DFT results

According to HSE06, PbSi₃C₃Sn in Pm has a unit-cell volume (8 atoms) of 124.3 Å³.